formula & space group & system & functional & result \\
\hline
NbVW2 & F-43m & - & DFT-r2SCAN & real dielectric function ε$_{1}$(633 nm) 1.8; imaginary dielectric function ε$_{2}$(633 nm) 24 \\
(10-2)-oriented BiLa$_{3}$O$_{3}$ surface & C2/m, no. 12 & terminated by 2 O over O, from the bulk band edges & DFT-r2SCAN & E$_{vac}$ − E$_{VBM}$ 2.98 eV \\